Measured properties

By experiment, one obtains for YbVO4 (ZrSiO4 type, I41/amd, Z = 4) a unit-cell volume of 307 Å³.
Measurements on CeO2 (fluorite, Fm-3m, Z = 4, powder, calcined at 900 °C, XRD) yield a unit-cell volume of 158.5 Å³.